Computed values

| compound | symmetry | system | theory | remark | result |
|---|---|---|---|---|---|
| La4Ni3Ge12 | Pmm2, no. 25 | - | r²SCAN | - | mean atomic volume 20.2 Å3/atom |
| AuAsS2 | Pm | - | r2SCAN+D3(BJ) | doubtful | hole conductivity effective mass (directional harmonic mean) 0.950 m_0 |
| Mn2GaC MAX phase | - | - | LDA | - | formation energy per atom -0.19 eV per atom |
| Cs3TcF7 | P4/mbm, no. 127 | - | HSE06 | - | calculated smallest valence-to-conduction band separation at the same k-point 4.95 eV |
| amorphous B66Al24Ba10 oxide | - | - | r2SCAN+rVV10 | a learned potential made the glass | harmonic specific heat at 100 K 0.271 J g⁻¹ K⁻¹; harmonic specific heat at 150 K 0.395 J g⁻¹ K⁻¹; harmonic specific heat at 200 K 0.505 J g⁻¹ K⁻¹; harmonic specific heat at 250 K 0.601 J g⁻¹ K⁻¹; harmonic specific heat at room temperature 0.684 J g⁻¹ K⁻¹; harmonic specific heat at 400 K 0.815 J g⁻¹ K⁻¹ |
| Cu2MgSiSeTe3 | Cm, no. 8 | - | r2SCAN+SOC | doubtful: it includes the strain energy of another functional's geometry | formation energy per atom -0.40 eV per atom |
| NaH (100)/Rb2Se (111) | - | - | r2SCAN+rVV10 | - | interface separation energy 0.17 J/m^2; shortest interfacial contact distance 2.88 angstrom; interfacial dipole shift 0.77 eV |
| Mg2SiTe4 | Pnma, no. 62 | - | r2SCAN+rVV10 shifted to the HSE06 gap | - | refractive index at 589 nm for light polarized along a 3.04; RI at 589 nm (along b) 2.99; n (E ∥ c, λ = 589 nm) 3.17 |
| Co2Si (001)/Te2SO7 (110) | - | - | r2SCAN+rVV10 | - | shortest interfacial contact distance 1.66 angstrom; interfacial dipole shift -1.04 eV |
| Au(SeO3)Cl | P-1, no. 2 | V_O, Wyckoff position 2i (0.34, 0.65, 0.05), chemical potentials set by the decomposition products | r2SCAN+rVV10 with HSE06 band edges | further charges may be stable | formation energy for EF in the middle of the band gap 1.06 eV |
| Cd2ZnTe3 | Cc | Al on Zn's site | HSE06 | - | ε(+/0) − Ev 1.75 eV; Ec − ε(+/0) 0.01 eV |
| K2SrTe2 | P-3m1, no. 164 | - | r2SCAN+rVV10 | - | magnetic moment per atom 0.00 μ_B/atom |